Calculated properties

According to r2SCAN with HSE06 band edges, an oxygen self-interstitial (Oᵢ) in CoNbO₄ (space group C2/m, No. 12) (in equilibrium with the phases into which the crystal would decompose) (remark: further charges may be stable) has a defect formation energy E^f for a mid-gap Fermi level of 2.19 eV.
According to DFT-r2SCAN, Bi₂GeO₅ (space group Cmc2₁, No. 36) has a NN Ge–O separation of 1.73 Å and a NN Bi–O separation of 2.17 Å.